Formula	Symmetry	Method	Result
Y2RhCu2	C2/m	r2SCAN	electric field gradient Vzz at Rh -7.97 ×10²¹ V/m²; electric field gradient asymmetry η at the rhodium nucleus 0.55
PdSbO4	I41md	r2SCAN	electric field gradient Vzz at Sb 6.70 ×10²¹ V/m²; electric field gradient asymmetry η at the antimony nucleus 0.83; magnitude of the Sb quadrupole coupling constant 88.0 MHz; highest Sb NQR frequency 23.9 MHz
TaRhGe	Pnma	r2SCAN	electric field gradient Vzz at Ta -10.6 ×10²¹ V/m²; electric field gradient asymmetry η at the tantalum nucleus 0.62; magnitude of the Ta quadrupole coupling constant 815 MHz; highest Ta NQR frequency 168 MHz; electric field gradient Vzz at Rh 1.34 ×10²¹ V/m²; electric field gradient asymmetry η at the rhodium nucleus 0.11
Ca3MgU2N6	C2/m	r2SCAN	electric field gradient Vzz at Mg -1.19 ×10²¹ V/m²; electric field gradient asymmetry η at the magnesium nucleus 0.26; magnitude of the Mg quadrupole coupling constant 5.74 MHz; highest Mg NQR frequency 1.70 MHz
LaPtAu	C2/m	r2SCAN	electric field gradient Vzz at La 5.72 ×10²¹ V/m²; magnitude of the La quadrupole coupling constant 28.5 MHz; highest La NQR frequency 6.02 MHz
LaPd3Ga	Imma	r2SCAN	electric field gradient Vzz at La -1.37 ×10²¹ V/m²; electric field gradient asymmetry η at the lanthanum nucleus 0.90; magnitude of the La quadrupole coupling constant 6.85 MHz; highest La NQR frequency 1.34 MHz; electric field gradient Vzz at Ga -9.86 ×10²¹ V/m²; electric field gradient asymmetry η at the gallium nucleus 0.13
Li2CdNiF6	R3	r²SCAN+U	electric field gradient Vzz at Cd 3.27 ×10²¹ V/m²; electric field gradient asymmetry η at the cadmium nucleus 0.00; electric field gradient Vzz at Ni 0.023 ×10²¹ V/m²; electric field gradient asymmetry η at the nickel nucleus 0.00; magnitude of the Ni quadrupole coupling constant 0.090 MHz; highest Ni NQR frequency 0.045 MHz
FePd8Au3	P-1	r2SCAN	electric field gradient Vzz at Fe 1.02 ×10²¹ V/m²; electric field gradient asymmetry η at the iron nucleus 0.48
LiMn2(PO4)3	P-1	r²SCAN+U	electric field gradient Vzz at Li -0.152 ×10²¹ V/m²; electric field gradient asymmetry η at the lithium nucleus 0.54; magnitude of the Li quadrupole coupling constant 0.147 MHz; highest Li NQR frequency 0.077 MHz
SrBi4Si3O13	P63	r2SCAN	electric field gradient Vzz at Sr -6.51 ×10²¹ V/m²; electric field gradient asymmetry η at the strontium nucleus 0.00; magnitude of the Sr quadrupole coupling constant 48.0 MHz; highest Sr NQR frequency 8.00 MHz; electric field gradient Vzz at Si 1.84 ×10²¹ V/m²; electric field gradient asymmetry η at the silicon nucleus 0.31
CrFe3Pd12	P4/mmm	r2SCAN	electric field gradient Vzz at Cr -1.35 ×10²¹ V/m²; electric field gradient asymmetry η at the chromium nucleus 0.00; magnitude of the Cr quadrupole coupling constant 4.89 MHz; highest Cr NQR frequency 2.44 MHz
LaScPt2Al	I-4m2	r2SCAN	electric field gradient Vzz at La 11.3 ×10²¹ V/m²; electric field gradient asymmetry η at the lanthanum nucleus 0.00; magnitude of the La quadrupole coupling constant 56.4 MHz; highest La NQR frequency 12.1 MHz; electric field gradient Vzz at Sc 2.68 ×10²¹ V/m²; electric field gradient asymmetry η at the scandium nucleus 0.00
Hf2MnGa6	C2/m	r2SCAN	electric field gradient Vzz at Hf -11.6 ×10²¹ V/m²; electric field gradient asymmetry η at the hafnium nucleus 0.47; magnitude of the Hf quadrupole coupling constant 949 MHz; highest Hf NQR frequency 199 MHz; electric field gradient Vzz at Mn 2.43 ×10²¹ V/m²; electric field gradient asymmetry η at the manganese nucleus 0.32
Na2YNpO6	P21/c	r2SCAN	electric field gradient Vzz at Na -0.72 ×10²¹ V/m²; electric field gradient asymmetry η at the sodium nucleus 0.09; magnitude of the Na quadrupole coupling constant 1.80 MHz; highest Na NQR frequency 0.900 MHz; electric field gradient Vzz at Y 2.32 ×10²¹ V/m²; electric field gradient asymmetry η at the yttrium nucleus 0.79
La2RhAuGa	P21/m	r2SCAN	electric field gradient Vzz at Rh -15.1 ×10²¹ V/m²; electric field gradient asymmetry η at the rhodium nucleus 0.55; electric field gradient Vzz at Ga -8.29 ×10²¹ V/m²; electric field gradient asymmetry η at the gallium nucleus 0.33; magnitude of the Ga quadrupole coupling constant 34.3 MHz; highest Ga NQR frequency 17.5 MHz
Pd4CuZn5	P4/mmm	r2SCAN	electric field gradient Vzz at Cu 0.70 ×10²¹ V/m²; electric field gradient asymmetry η at the copper nucleus 0.00; magnitude of the Cu quadrupole coupling constant 3.74 MHz; highest Cu NQR frequency 1.87 MHz
SrCu2S2	Pnma	r2SCAN	electric field gradient Vzz at Sr -3.82 ×10²¹ V/m²; electric field gradient asymmetry η at the strontium nucleus 0.03; magnitude of the Sr quadrupole coupling constant 28.2 MHz; highest Sr NQR frequency 4.70 MHz
Tl3Ba2US6	C2/m	r²SCAN+rVV10	electric field gradient Vzz at Ba 7.23 ×10²¹ V/m²; electric field gradient asymmetry η at the barium nucleus 0.35; magnitude of the Ba quadrupole coupling constant 41.2 MHz; highest Ba NQR frequency 21.0 MHz
Pd5Au5In2	C2/m	r2SCAN	electric field gradient Vzz at In 3.52 ×10²¹ V/m²; electric field gradient asymmetry η at the indium nucleus 0.14; magnitude of the In quadrupole coupling constant 65.7 MHz; highest In NQR frequency 10.9 MHz
Ni2PtGe	Cmcm	r2SCAN	electric field gradient Vzz at Ni -1.74 ×10²¹ V/m²; electric field gradient asymmetry η at the nickel nucleus 0.34; magnitude of the Ni quadrupole coupling constant 6.82 MHz; highest Ni NQR frequency 3.48 MHz; electric field gradient Vzz at Ge 1.83 ×10²¹ V/m²
Tl2Mn2InSe6	C2/m	r²SCAN+rVV10	electric field gradient Vzz at Tl -9.76 ×10²¹ V/m²; electric field gradient asymmetry η at the thallium nucleus 0.40; electric field gradient Vzz at Mn 0.28 ×10²¹ V/m²; electric field gradient asymmetry η at the manganese nucleus 0.22; magnitude of the Mn quadrupole coupling constant 2.25 MHz; highest Mn NQR frequency 0.668 MHz
NaZnUN3	P21/m	r2SCAN	electric field gradient Vzz at Na -1.00 ×10²¹ V/m²; electric field gradient asymmetry η at the sodium nucleus 0.37; magnitude of the Na quadrupole coupling constant 2.53 MHz; highest Na NQR frequency 1.29 MHz; electric field gradient Vzz at Zn -12.8 ×10²¹ V/m²; electric field gradient asymmetry η at the zinc nucleus 0.27
La5IrGe2N	Cmc21	r2SCAN	electric field gradient Vzz at N -2.05 ×10²¹ V/m²; electric field gradient asymmetry η at the nitrogen nucleus 0.72; magnitude of the N quadrupole coupling constant 1.01 MHz; highest N NQR frequency 0.942 MHz
BaCoRhGe2	I-4m2	r2SCAN	electric field gradient Vzz at Ba -11.9 ×10²¹ V/m²; electric field gradient asymmetry η at the barium nucleus 0.01; magnitude of the Ba quadrupole coupling constant 68.0 MHz; highest Ba NQR frequency 34.0 MHz; electric field gradient Vzz at Co -2.31 ×10²¹ V/m²; electric field gradient asymmetry η at the cobalt nucleus 0.06